First-principles data

At the r2SCAN level, BaPt2Al3 [Cmcm] shows an ε″ (interband, 0.5 eV) of 43, an ε″ (interband, 0.75 eV) of 45, an ε″ (interband, 1 eV) of 42, an ε″ (interband, 1.25 eV) of 28, an ε″ (interband, 1.5 eV) of 21 and an ε″ (interband, 2 eV) of 16.
According to r2SCAN, ZrNiAl5 [P4/mmm] has an ε″ (interband, 3 eV) of 17 and an ε″ (interband, 5 eV) of 11.